Q: What does r²SCAN+rVV10 give for amorphous Al2O3-doped SiO2 (9.9 mol% Al2O3) (remark: a learned potential made the glass)?
A: The mean Born charge (Al) is 2.66 e, the mean Born charge (O) is -1.62 e and the mean Born charge (Si) is 3.18 e.

Q: What does r²SCAN give for orthorhombic La3O8PbV [Cmcm] (temperature: 600 K)?
A: The frequency below which heat is carried (50%) is 47 cm-1 and the frequency below which heat is carried (90%) is 389 cm-1.